Simulation summary

Re$_{7}$Os$_{2}$Pt [Amm2, orthorhombic] was studied in a learned potential, on a structure that the potential relaxed and DFT didn't, where its mean atomic volume of the structure optimised with a machine-learned potential and not with DFT equals 14.44 Å3/atom, its energy of formation ΔE$_{f}$ from a machine-learned interatomic potential at the geometry optimized with that potential rather than DFT equals -0.106 eV per atom and its MLP-predicted formation energy with respect to competing phases for a structure relaxed by the MLP only, without DFT equals 30 meV/atom.

Within rev-vdW-DF2, Sb2SSeTe [C2/m, #12] (-1% biaxial strain in the (100) plane) is found to have a cell volume per atom of 27.9 Å3/atom.

Within r²SCAN+rVV10, SrAg$_{2}$AlSe$_{4}$ [I222, orthorhombic] is found to have a real part of the dielectric constant at a wavelength of 633 nm of 4.5 and an ε″(633 nm) of 2.0.

NiAs-type MgPo was studied in strained cells' levels (r²SCAN, without spin-orbit coupling), where its electron deformation potential equals 3.6 eV.

Au$_{3}$CuIn$_{2}$ [P3m1, trigonal] was studied in BEEF-vdW, where its DOS within ~0.2 eV of E$_{F}$ equals 0.326 states/eV per atom.

Sc4TeSe2 [Cmcm] was studied in r²SCAN, where its electric field gradient V$_{zz}$ at Te equals 12.7 ×10²¹ V/m², its tellurium electric field gradient (EFG) asymmetry parameter equals 0.76, its electric field gradient V$_{zz}$ at Se equals -3.79 ×10²¹ V/m² and its selenium electric field gradient (EFG) asymmetry parameter equals 0.23.

ilmenite CdTiO3 [R-3] was studied in r²SCAN, where its bulk modulus B$_{0}$ equals 171 GPa. When CdTiO3 (perovskite, Pnma) is measured, the bulk modulus is 212 GPa (adiabatic aggregate value).

Ba2MgIn2P4 [C2/m] was studied in r²SCAN+rVV10, where its VBM-referenced center of mass of the occupied P 3p partial DOS equals -2.43 eV.

ZrPtSn [F$\bar{4}$3m, cubic] (evaluated at temperature T = 300 K) was studied in r²SCAN, where its phonon frequency below which 50% of the heat is carried for a grain size of 100 nm equals 85 1/cm and its phonon frequency below which 90% of the heat is carried for a grain size of 100 nm equals 153 1/cm.

C$_{4}$H$_{8}$Cl$_{2}$N$_{8}$Zn [P$\bar{1}$, triclinic] was studied in r²SCAN+rVV10 shifted to the HSE06 gap, where its refractive index extrapolated to infinite wavelength equals 1.71, its ion-clamped dielectric constant equals 2.91, its optical constant n at 589 nm equals 1.74, its long-wavelength birefringence equals 0.294, its birefringence at 589 nm equals 0.320 and its ν$_{d}$ equals 35.

CsGeB$_{3}$O$_{7}$ [Pna2$_{1}$, orthorhombic] (at the r²SCAN equilibrium geometry) was studied in DD-r²SCANH with spin-orbit coupling, where its calculated smallest valence-to-conduction band separation at the same k-point equals 9.24 eV. As measured, it has a band gap of 5.76 eV.

Within r²SCAN, NaCr$_{2}$CmO$_{8}$ [I$\bar{4}$m2, tetragonal] is found to have a m*$_{DOS}$ (electrons) of 1.3 m0, an effective density of states in the conduction band at 300 K of 3.6e+19 cm^-3, an energy offset of the next same-spin conduction band of 0.29 eV, a hole effective mass m$_{h}$* of 9.8 m0, a hole density-of-states effective mass of 16 m0 and an effective valence band density of states (300 K) of 1.7e+21 cm^-3.

Within r²SCAN+rVV10, GaOCl [Pmmn, orthorhombic] (evaluated at temperature T = 300 K) is found to have a lattice thermal conductivity along the a axis of 15 W/mK, a lattice contribution to the b-axis thermal conductivity of 12 W/mK and a LTC along the c-axis of 1.4 W/mK.

Hf$_{3}$PTe$_{3}$ [I4$_{1}$32, cubic] was studied in r²SCAN, where its PDOS(E$_{F}$) of hafnium 5d orbitals per eV per atom of Hf equals 0.32, its PDOS(E$_{F}$) of phosphorus 3p orbitals per eV per atom of P equals 0.013, its PDOS(E$_{F}$) of tellurium 5s orbitals per eV per atom of Te equals 0.005 and its PDOS(E$_{F}$) of tellurium 5p orbitals per eV per atom of Te equals 0.095.

Within r²SCAN with spin–orbit coupling, n-type carriers in BaAgAuSiTe$_{4}$ [C2, monoclinic] (remark: The undoped crystal's own electrons and holes change the coefficient by 10 μV/K or more up to 10¹⁸ per cm³ at 300 K, up to 10¹⁹ at 600 K and up to 10²⁰ at 900 K, and the second set's often at heavier doping and lower temperature too. Those values, of which some even have their sign reversed, hang on the gap, and on giving electrons and holes the same relaxation time. r2SCAN usually makes a gap too narrow. HSE06 gives these bands a gap of 0.44 eV) is found to have a Seebeck coefficient (1e+18 cm⁻³ doping, 900 K) of 12 μV K⁻¹, a Seebeck coefficient (1e+19 cm⁻³ doping, 900 K) of -69 μV K⁻¹, a Seebeck coefficient (1e+20 cm⁻³ doping, 900 K) of -171 μV K⁻¹ and a Seebeck coefficient (1e+21 cm⁻³ doping, 900 K) of -72 μV K⁻¹.

Within r²SCAN with HSE06 band edges, a hydrogen interstitial in BaCa$_{2}$MgSi$_{2}$O$_{8}$ [P$\bar{3}$, trigonal] (at the chemical potential limit most favorable to the defect) is found to have a formation energy in the +1 charge state with the Fermi level at the valence band maximum of -2.26 eV and a formation energy in the -1 charge state with the Fermi level at the valence band maximum of 6.82 eV.

The (111) face of B1 ThAs (terminated by Th over As) was studied in r²SCAN+rVV10, where its work function equals 3.54 eV.

Na2CaPuSe4 [P2/m] was studied in r²SCAN+rVV10, where its mean Bader charge on sodium atoms equals 0.86 e, its mean Bader charge on calcium atoms equals 1.49 e, its mean Bader charge on plutonium atoms equals 1.84 e and its mean Bader charge on selenium atoms equals -1.26 e.

Within r²SCAN, Y$_{3}$ScO$_{6}$ [R$\bar{3}$, rhombohedral] (under uniaxial strain of +1.5% in the [0001] direction) is found to have a strain energy E$_{s}$ of 1.218 meV/atom and a σ (uniaxial, tension positive) of 1.985 GPa.

Within vdW-DF-cx, Ge$_{2}$AsS$_{2}$ [C2/m, monoclinic] is found to have a sliding barrier ΔE$_{slide}$ of 24.63 meV/Å^2 and a sliding energy barrier (higher value if there are two interlayer gaps) of 24.63 meV/Å^2.

Within r²SCAN, ordered ZrSb$_{0.5}$As$_{0.5}$ [P6$_{3}$/mmc, hexagonal] is found to have a mean Bader basin volume V$_{Bader}$ of Zr of 15.3 Å³, a mean Bader basin volume V$_{Bader}$ of Sb of 32.6 Å³ and a mean Bader basin volume V$_{Bader}$ of As of 26.4 Å³.

N-type carriers in Li$_{2}$TaNbO$_{6}$ [P4mm, tetragonal] was studied in HSE06 with spin–orbit coupling, where its Seebeck coefficient (1e+18 cm⁻³ doping, 300 K) equals -537 μV K⁻¹, its Seebeck coefficient (1e+19 cm⁻³ doping, 300 K) equals -340 μV K⁻¹, its Seebeck coefficient (1e+20 cm⁻³ doping, 300 K) equals -156 μV K⁻¹ and its Seebeck coefficient (1e+21 cm⁻³ doping, 300 K) equals -26 μV K⁻¹.

Within r²SCAN, ordered BeTe$_{0.75}$Se$_{0.25}$ [P$\bar{4}$m2, tetragonal] (temperature: 300, carriers: electrons, doping: 19) is found to have a μ$_{e}$ (AMSET, 300 K, second-best axis) of 508 cm² V⁻¹ s⁻¹, a ratio of POP to total scattering rate for electrons in the pristine crystal at T = 300 K of 68 %, an intrinsic electron–polar-phonon scattering rate at 300 K of 8.0 per ps, an AMSET carrier mobility at an n-type doping level of 10¹⁹ cm⁻³ and T = 300 K of 91 cm² V⁻¹ s⁻¹, an electrical conductivity at an electron concentration of 10¹⁹ cm⁻³ and 300 K (AMSET) of 145 S/cm and a peak n-type thermoelectric power factor S²σ at 300 K along the most favorable axis, from AMSET of 9.0 μW/(cm K²).

CrB-type SrSi was studied in r²SCAN, where its T$_{c}$ (μ* = 0.10) equals 0.00 K and its T$_{c}$ (μ* = 0.16) equals 0.00 K.

Within r²SCAN, LaRh2GeN [Cmcm] is found to have a mean Bader basin volume V$_{Bader}$ of La of 19.3 Å³, a mean Bader basin volume V$_{Bader}$ of Rh of 17.6 Å³, a mean Bader basin volume V$_{Bader}$ of Ge of 14.9 Å³ and a mean Bader basin volume V$_{Bader}$ of N of 11.9 Å³.

6H-SiC (P = 5 GPa) was studied in MN12-L, where its calculated bandgap energy equals 2.54 eV. Measurements on SiC (6H, P63mc) at ambient pressure find a band gap of 3.0 eV (indirect).

a CaZn$_{2}$P$_{2}$(0001) (P$\bar{3}$m1)/TiS$_{3}$(001) (P2$_{1}$/m) junction was studied in r²SCAN+rVV10, where its work of separation per unit area equals 0.504 J/m^2, its closest atomic contact across the interface equals 2.63 Å and its interface dipole equals -0.395 eV.

Within r²SCAN+rVV10 shifted to the HSE06 gap, SrEuBr$_{4}$ [P2/m, monoclinic] is found to have a refractive index extrapolated to infinite wavelength of 1.73, an ion-clamped dielectric constant of 3.00, an optical constant n at 589 nm of 1.76, a long-wavelength birefringence of 0.043, a birefringence at 589 nm of 0.050 and a ν$_{d}$ of 30.

KIF$_{2}$ [P6$_{3}$/mmc, hexagonal] (biaxially strained by -1.5% in the (10$\bar{1}$0) plane) was studied in PET-MAD-S 1.6 (machine-learned potential), where its strain energy E$_{s}$ equals 1.459 meV/atom and its average of the two in-plane principal stresses (tension taken as positive) equals -0.599 GPa.

Within r²SCAN+D3(BJ), CdI2-type CaI2 [P-3m1] is found to have a cell volume per atom of 40.5 Å3/atom.

Ti$_{2}$WTa$_{2}$C$_{5}$ [R3m, rhombohedral] was studied in r²SCAN, where its lattice parameter a equals 3.106 Å and its c-axis lattice parameter equals 37.99 Å.

Sc$_{3}$ZrCu$_{2}$ [P4/mmm, tetragonal] was studied in r²SCAN+D3(BJ)+SOC, where its DOS within ~0.2 eV of E$_{F}$ equals 0.801 states/eV per atom.